Calculated properties

Formula, Symmetry, Functional, Result
HP-bismuth oxide, P31c, r²SCAN, phonon free energy F_ph(50 K) 45 meV atom⁻¹; phonon free energy F_ph(100 K) 41 meV atom⁻¹; phonon free energy F_ph(200 K) 24 meV atom⁻¹; phonon free energy F_ph(298 K) -3 meV atom⁻¹; phonon free energy F_ph(600 K) -124 meV atom⁻¹; phonon free energy F_ph(1000 K) -342 meV atom⁻¹
groatite (NaCaMn2H2P3O12), -, r²SCAN+U, phonon free energy F_ph(50 K) 104 meV atom⁻¹; phonon free energy F_ph(100 K) 103 meV atom⁻¹; phonon free energy F_ph(200 K) 95 meV atom⁻¹; phonon free energy F_ph(298 K) 81 meV atom⁻¹; phonon free energy F_ph(600 K) 8 meV atom⁻¹; phonon free energy F_ph(1000 K) -139 meV atom⁻¹
Rb2CrO4, Pnma, r²SCAN, phonon free energy F_ph(50 K) 59 meV atom⁻¹; phonon free energy F_ph(100 K) 54 meV atom⁻¹; phonon free energy F_ph(200 K) 35 meV atom⁻¹; phonon free energy F_ph(298 K) 8 meV atom⁻¹; phonon free energy F_ph(600 K) -113 meV atom⁻¹; phonon free energy F_ph(1000 K) -328 meV atom⁻¹
VMnSbO6, Pbcn, r²SCAN+U, phonon free energy F_ph(50 K) 74 meV atom⁻¹; phonon free energy F_ph(100 K) 73 meV atom⁻¹; phonon free energy F_ph(200 K) 66 meV atom⁻¹; phonon free energy F_ph(298 K) 52 meV atom⁻¹; phonon free energy F_ph(600 K) -25 meV atom⁻¹; phonon free energy F_ph(1000 K) -182 meV atom⁻¹
ZrW2O8 (zirconium tungstate), C2/m, r²SCAN+rVV10, phonon free energy F_ph(50 K) 72 meV atom⁻¹; phonon free energy F_ph(100 K) 70 meV atom⁻¹; phonon free energy F_ph(200 K) 59 meV atom⁻¹; phonon free energy F_ph(298 K) 40 meV atom⁻¹; phonon free energy F_ph(600 K) -50 meV atom⁻¹; phonon free energy F_ph(1000 K) -225 meV atom⁻¹
Al4Ga2O9, P-3c1, r²SCAN, phonon free energy F_ph(50 K) 86 meV atom⁻¹; phonon free energy F_ph(100 K) 85 meV atom⁻¹; phonon free energy F_ph(200 K) 81 meV atom⁻¹; phonon free energy F_ph(298 K) 72 meV atom⁻¹; phonon free energy F_ph(600 K) 10 meV atom⁻¹; phonon free energy F_ph(1000 K) -124 meV atom⁻¹
Gd2IrO6, P212121, r²SCAN, phonon free energy F_ph(50 K) 62 meV atom⁻¹; phonon free energy F_ph(100 K) 60 meV atom⁻¹; phonon free energy F_ph(200 K) 49 meV atom⁻¹; phonon free energy F_ph(298 K) 30 meV atom⁻¹; phonon free energy F_ph(600 K) -64 meV atom⁻¹; phonon free energy F_ph(1000 K) -244 meV atom⁻¹
Cd3MgO4, Pmmm, r²SCAN, phonon free energy F_ph(50 K) 47 meV atom⁻¹; phonon free energy F_ph(100 K) 44 meV atom⁻¹; phonon free energy F_ph(200 K) 31 meV atom⁻¹; phonon free energy F_ph(298 K) 9 meV atom⁻¹; phonon free energy F_ph(600 K) -99 meV atom⁻¹; phonon free energy F_ph(1000 K) -300 meV atom⁻¹
VCrSr2O6, Fm-3m, r²SCAN+U, phonon free energy F_ph(50 K) 63 meV atom⁻¹; phonon free energy F_ph(100 K) 62 meV atom⁻¹; phonon free energy F_ph(200 K) 52 meV atom⁻¹; phonon free energy F_ph(298 K) 36 meV atom⁻¹; phonon free energy F_ph(600 K) -52 meV atom⁻¹; phonon free energy F_ph(1000 K) -225 meV atom⁻¹
stannite HgCu2GeS4, I-42m, r²SCAN, phonon free energy F_ph(50 K) 35 meV atom⁻¹; phonon free energy F_ph(100 K) 30 meV atom⁻¹; phonon free energy F_ph(200 K) 10 meV atom⁻¹; phonon free energy F_ph(298 K) -20 meV atom⁻¹; phonon free energy F_ph(600 K) -154 meV atom⁻¹; phonon free energy F_ph(1000 K) -391 meV atom⁻¹
AgMnO2, C2/m, r²SCAN+U, phonon free energy F_ph(50 K) 59 meV atom⁻¹; phonon free energy F_ph(100 K) 56 meV atom⁻¹; phonon free energy F_ph(200 K) 44 meV atom⁻¹; phonon free energy F_ph(298 K) 25 meV atom⁻¹; phonon free energy F_ph(600 K) -74 meV atom⁻¹; phonon free energy F_ph(1000 K) -260 meV atom⁻¹
VAgCaO4, Pnma, r²SCAN, phonon free energy F_ph(50 K) 61 meV atom⁻¹; phonon free energy F_ph(100 K) 58 meV atom⁻¹; phonon free energy F_ph(200 K) 45 meV atom⁻¹; phonon free energy F_ph(298 K) 23 meV atom⁻¹; phonon free energy F_ph(600 K) -80 meV atom⁻¹; phonon free energy F_ph(1000 K) -273 meV atom⁻¹
BiScO3 (bismuth scandate), R3c, r²SCAN, phonon free energy F_ph(50 K) 56 meV atom⁻¹; phonon free energy F_ph(100 K) 53 meV atom⁻¹; phonon free energy F_ph(200 K) 42 meV atom⁻¹; phonon free energy F_ph(298 K) 22 meV atom⁻¹; phonon free energy F_ph(600 K) -78 meV atom⁻¹; phonon free energy F_ph(1000 K) -267 meV atom⁻¹
Hf3Al2, P42/mnm, r²SCAN, phonon free energy F_ph(50 K) 33 meV atom⁻¹; phonon free energy F_ph(100 K) 28 meV atom⁻¹; phonon free energy F_ph(200 K) 8 meV atom⁻¹; phonon free energy F_ph(298 K) -23 meV atom⁻¹; phonon free energy F_ph(600 K) -159 meV atom⁻¹; phonon free energy F_ph(1000 K) -398 meV atom⁻¹
CuMnP2S6, C2, r²SCAN+rVV10, phonon free energy F_ph(50 K) 46 meV atom⁻¹; phonon free energy F_ph(100 K) 43 meV atom⁻¹; phonon free energy F_ph(200 K) 27 meV atom⁻¹; phonon free energy F_ph(298 K) 3 meV atom⁻¹; phonon free energy F_ph(600 K) -113 meV atom⁻¹; phonon free energy F_ph(1000 K) -324 meV atom⁻¹
Ga2Cr5Ti, P-4m2, r²SCAN, phonon free energy F_ph(50 K) 35 meV atom⁻¹; phonon free energy F_ph(100 K) 33 meV atom⁻¹; phonon free energy F_ph(200 K) 18 meV atom⁻¹; phonon free energy F_ph(298 K) -7 meV atom⁻¹; phonon free energy F_ph(600 K) -127 meV atom⁻¹; phonon free energy F_ph(1000 K) -346 meV atom⁻¹
SrPd(SeO3)2, C2/c, r²SCAN, phonon free energy F_ph(50 K) 63 meV atom⁻¹; phonon free energy F_ph(100 K) 60 meV atom⁻¹; phonon free energy F_ph(200 K) 47 meV atom⁻¹; phonon free energy F_ph(298 K) 26 meV atom⁻¹; phonon free energy F_ph(600 K) -75 meV atom⁻¹; phonon free energy F_ph(1000 K) -263 meV atom⁻¹
Al2Ca3Ge3O12, Ia-3d, r²SCAN, phonon free energy F_ph(50 K) 77 meV atom⁻¹; phonon free energy F_ph(100 K) 76 meV atom⁻¹; phonon free energy F_ph(200 K) 70 meV atom⁻¹; phonon free energy F_ph(298 K) 58 meV atom⁻¹; phonon free energy F_ph(600 K) -15 meV atom⁻¹; phonon free energy F_ph(1000 K) -165 meV atom⁻¹
Ge4SeS3, P-1, r²SCAN+rVV10, phonon free energy F_ph(50 K) 31 meV atom⁻¹; phonon free energy F_ph(100 K) 26 meV atom⁻¹; phonon free energy F_ph(200 K) 6 meV atom⁻¹; phonon free energy F_ph(298 K) -25 meV atom⁻¹; phonon free energy F_ph(600 K) -162 meV atom⁻¹; phonon free energy F_ph(1000 K) -404 meV atom⁻¹
SnGe2O4, P4_2/mbc, r²SCAN, phonon free energy F_ph(50 K) 58 meV atom⁻¹; phonon free energy F_ph(100 K) 56 meV atom⁻¹; phonon free energy F_ph(200 K) 45 meV atom⁻¹; phonon free energy F_ph(298 K) 26 meV atom⁻¹; phonon free energy F_ph(600 K) -69 meV atom⁻¹; phonon free energy F_ph(1000 K) -253 meV atom⁻¹
CuAg2PTe4, I-4, r²SCAN+rVV10, phonon free energy F_ph(50 K) 21 meV atom⁻¹; phonon free energy F_ph(100 K) 13 meV atom⁻¹; phonon free energy F_ph(200 K) -16 meV atom⁻¹; phonon free energy F_ph(298 K) -57 meV atom⁻¹; phonon free energy F_ph(600 K) -226 meV atom⁻¹; phonon free energy F_ph(1000 K) -510 meV atom⁻¹
Ga4CdSb4Se, R3m, r²SCAN+rVV10, phonon free energy F_ph(50 K) 25 meV atom⁻¹; phonon free energy F_ph(100 K) 19 meV atom⁻¹; phonon free energy F_ph(298 K) -40 meV atom⁻¹; phonon free energy F_ph(600 K) -192 meV atom⁻¹; phonon free energy F_ph(1000 K) -454 meV atom⁻¹
double perovskite WMnCa2O6, -, r²SCAN+U, phonon free energy F_ph(50 K) 62 meV atom⁻¹; phonon free energy F_ph(100 K) 60 meV atom⁻¹; phonon free energy F_ph(200 K) 51 meV atom⁻¹; phonon free energy F_ph(298 K) 34 meV atom⁻¹; phonon free energy F_ph(600 K) -57 meV atom⁻¹; phonon free energy F_ph(1000 K) -232 meV atom⁻¹
Sc3GaO6, Cmc21, r²SCAN, phonon free energy F_ph(50 K) 70 meV atom⁻¹; phonon free energy F_ph(100 K) 69 meV atom⁻¹; phonon free energy F_ph(200 K) 62 meV atom⁻¹; phonon free energy F_ph(298 K) 49 meV atom⁻¹; phonon free energy F_ph(600 K) -28 meV atom⁻¹; phonon free energy F_ph(1000 K) -186 meV atom⁻¹
BiPO4 (bismuth phosphate), P2_1/m, r²SCAN, phonon free energy F_ph(50 K) 82 meV atom⁻¹; phonon free energy F_ph(100 K) 80 meV atom⁻¹; phonon free energy F_ph(200 K) 68 meV atom⁻¹; phonon free energy F_ph(298 K) 51 meV atom⁻¹; phonon free energy F_ph(600 K) -37 meV atom⁻¹; phonon free energy F_ph(1000 K) -206 meV atom⁻¹
HfGeO4 (hafnium germanate), I4_1/a, r²SCAN, phonon free energy F_ph(50 K) 77 meV atom⁻¹; phonon free energy F_ph(100 K) 75 meV atom⁻¹; phonon free energy F_ph(200 K) 68 meV atom⁻¹; phonon free energy F_ph(298 K) 54 meV atom⁻¹; phonon free energy F_ph(600 K) -22 meV atom⁻¹; phonon free energy F_ph(1000 K) -177 meV atom⁻¹
In3Hg2Ag3Te8, P-4, r²SCAN+rVV10, phonon free energy F_ph(50 K) 15 meV atom⁻¹; phonon free energy F_ph(100 K) 6 meV atom⁻¹; phonon free energy F_ph(200 K) -28 meV atom⁻¹; phonon free energy F_ph(298 K) -74 meV atom⁻¹; phonon free energy F_ph(600 K) -258 meV atom⁻¹; phonon free energy F_ph(1000 K) -562 meV atom⁻¹
AuAsS, Pca2_1, r²SCAN+rVV10, phonon free energy F_ph(50 K) 33 meV atom⁻¹; phonon free energy F_ph(100 K) 28 meV atom⁻¹; phonon free energy F_ph(200 K) 8 meV atom⁻¹; phonon free energy F_ph(298 K) -23 meV atom⁻¹; phonon free energy F_ph(600 K) -159 meV atom⁻¹; phonon free energy F_ph(1000 K) -399 meV atom⁻¹
hexagonal tungsten bronze-type aluminum fluoride, -, r²SCAN, phonon free energy F_ph(50 K) 72 meV atom⁻¹; phonon free energy F_ph(100 K) 71 meV atom⁻¹; phonon free energy F_ph(200 K) 65 meV atom⁻¹; phonon free energy F_ph(298 K) 51 meV atom⁻¹; phonon free energy F_ph(600 K) -26 meV atom⁻¹; phonon free energy F_ph(1000 K) -182 meV atom⁻¹
GaInBa2O5, Imma, r²SCAN, phonon free energy F_ph(50 K) 50 meV atom⁻¹; phonon free energy F_ph(100 K) 47 meV atom⁻¹; phonon free energy F_ph(200 K) 33 meV atom⁻¹; phonon free energy F_ph(298 K) 10 meV atom⁻¹; phonon free energy F_ph(600 K) -100 meV atom⁻¹; phonon free energy F_ph(1000 K) -303 meV atom⁻¹
IrMgBa3O6, R-3c, r²SCAN, phonon free energy F_ph(50 K) 51 meV atom⁻¹; phonon free energy F_ph(100 K) 48 meV atom⁻¹; phonon free energy F_ph(200 K) 35 meV atom⁻¹; phonon free energy F_ph(298 K) 13 meV atom⁻¹; phonon free energy F_ph(600 K) -93 meV atom⁻¹; phonon free energy F_ph(1000 K) -291 meV atom⁻¹
W3Y2Ba6O18, R-3m, r²SCAN, phonon free energy F_ph(50 K) 55 meV atom⁻¹; phonon free energy F_ph(100 K) 52 meV atom⁻¹; phonon free energy F_ph(200 K) 39 meV atom⁻¹; phonon free energy F_ph(298 K) 16 meV atom⁻¹; phonon free energy F_ph(600 K) -90 meV atom⁻¹; phonon free energy F_ph(1000 K) -287 meV atom⁻¹